Computed values

Sc8Zr2LiZn (I4/mmm) by DFT (PBEsol) -> lowest zone-center optical phonon frequency (negative if imaginary) 73.73 cm⁻¹
trigonal Np2PON (P3m1, #156) by r2SCAN meta-GGA -> C11 244 GPa, C12 95.5 GPa, C13 81.3 GPa, C33 238 GPa, C44 91.4 GPa, C14 -1.4 GPa
orthorhombic LaMg4Co(1 0 1) surface (Pmma, #51), terminated by half a layer of Mg, with La beneath by r2SCAN meta-GGA -> outward relaxation of surface Mg atoms relative to the slab center -0.35 Å
orthorhombic SrDy2O4 (Pnma, #62) by r²SCAN0, of the electrons alone, at long wavelengths -> double refraction 0.044, refraction index 1.893
rhombohedral ordered Ga0.5Al0.5Sb (R3m, #160) by r²SCAN+rVV10 -> lattice thermal conductivity along the a axis at room temperature from the Boltzmann transport equation with r2SCAN 41.18 W/(m K), lattice thermal conductivity along the b axis at room temperature (BTE, r2SCAN) 41.18 W/(m K), c-axis lattice thermal conductivity at room temperature from the Boltzmann transport equation with r2SCAN 38.12 W/(m K), mean free path above which phonons carry half of the heat at room temperature (Boltzmann transport, r²SCAN) 821.7 nm, average LTC at room temperature excluding isotope scattering, from r2SCAN Boltzmann transport calculations 41.03 W/(m K), r2SCAN+rVV10 four-phonon scattering fraction for heat-carrying modes at room temperature 18.9 %
monoclinic La2SeSO6Cl2 (Pm, #6) by MACE-MPA-0+D3(BJ) (machine-learned potential) -> elastic-constant Debye temperature T_D 238.1 K
hexagonal Y2CF2 (P63mc, #186) by r2SCAN meta-GGA -> modulus of rigidity (G) 59 GPa, Young's modulus of elasticity 145 GPa
triclinic In5Ga7 (P1, #1) by r2SCAN meta-GGA -> In 5s electron count per atom (filled states) 1.2, indium 5s band centre (filled states only, Fermi level at zero) -4.71 eV, In 5p electron count per atom (filled states) 1.6, indium 5p band centre (filled states only, Fermi level at zero) -3.64 eV, Ga 4s electron count per atom (filled states) 1.2, gallium 4s band centre (filled states only, Fermi level at zero) -5.83 eV
MnGeSe3 (Cmcm) by MGGAC -> density of states N(E) averaged over approximately E_F ± 0.2 eV 0.518 states/eV per atom, spin polarization around the Fermi energy 40.70 %, largest local spin magnetic moment μ_spin 3.959 μB
tetragonal LuBi2O4I (P4/mmm, #123), T = 300 K by r2SCAN meta-GGA -> phonon thermal conductivity along the a axis 6.5 W/(m K), lattice contribution to the b-axis thermal conductivity 6.5 W/(m K), κ_L,c 1.3 W/(m K)
orthorhombic Ti4TaB6 (Cmmm, #65) by r2SCAN meta-GGA -> Bader partial charge averaged over Ti sites 1.31 e, Bader partial charge averaged over Ta sites 1.57 e, Bader partial charge averaged over B sites -1.13 e
monoclinic ordered W0.5Mo0.5O3 (P21/c, #14) by HSE06 hybrid DFT -> calculated band-gap energy 1.7 eV